DFT results

WC predicts that Al3 Co2 [I4/mmm] has a volume of 12.1 Å^3/atom.
r2SCAN shifted to the HSE06 gap predicts that As1 Cs3 F7 [P4/mbm] has a refractive index at 589 nm (E ⊥ c) of 1.45 and a refractive index at 589 nm for light polarized along c of 1.53.
DFT (r2SCAN) predicts that Nb2Ni3Si [P63/mmc] has a saturation magnetic polarisation J$_s$ of 0.46 T and a spin polarization P at the Fermi energy of 16 %.
DFT (r2SCAN) predicts that CuAg2NbS3Te [Cm] (Cm order with 67% unlike pairs) has a volume of 26.1 Å^3/atom.
r2SCAN+U gives monoclinic vanadium sesquioxide a splitting between the top valence band and the next same-spin band of 0.00 eV.
HSE06+D3(BJ) predicts that C$_6$H$_8$Cl$_6$Cu$_2$N$_4$ [P$\bar{1}$] (-2.4% biaxial strain in (001), no Poisson relaxation) (remark: not the ground state) has a calculated E$_g$ of 2.46 eV.
SevenNet-0 (machine-learned potential) gives Hf1 Pd4 Pt2 Zr1 [P4/mmm] a formation energy of -0.93 eV/atom.
r2SCAN+U linear response, Monte Carlo gives cobalt(II) oxide (CoO) [C2/m] (transition: Curie) a Curie point from linear-response theory of 262 K.
DFT (r2SCAN) gives a (100)-oriented surface of Ba4 Ca1 Mg1 [P4/mmm] (half a plane of Ba$_2$Mg termination above Ba$_2$Ca) a mean in-plane tensile surface stress of 0.1 N/m.
r2SCAN+rVV10 gives C$_{12}$H$_{10}$N$_2$O$_4$SZn [C2/c] an electron occupation of the 2p subshell per carbon atom of 2.8, a band center ε_2p − E$_{VBM}$ of occupied C states of -4.93 eV, an electron occupation of the 2p subshell per oxygen atom of 5.0, a band center ε_2p − E$_{VBM}$ of occupied O states of -2.83 eV, an electron occupation of the 3p subshell per sulfur atom of 1.2 and a band center ε_3p − E$_{VBM}$ of occupied S states of -6.04 eV.
DFT (r2SCAN) gives Ba1 Ca2 Ga4 [Immm] an electron occupation of the 5p subshell per barium atom of 5.9, an occupied Ba 5p band centre relative to E$_F$ of -13.29 eV, an electron occupation of the 4s subshell per gallium atom of 1.3, an occupied Ga 4s band centre relative to E$_F$ of -6.02 eV, an electron occupation of the 4p subshell per gallium atom of 2.7 and an occupied Ga 4p band centre relative to E$_F$ of -1.74 eV.
r2SCANh predicts that strontium peroxide (SrO$_2$) [P1] has a magnetization M of 0.00 Bohr magnetons per atom.